First-principles data

Compound & Space group & Method & Adsorption energy of intact N2 (r²SCAN) [eV] \\
\hline
Ge1 Y2 (10-10) surface & #189 & DFT (r2SCAN) & -3.67 \\
La2 O1 Sn1 (210) surface & #62 & DFT (r2SCAN) & -1.01 \\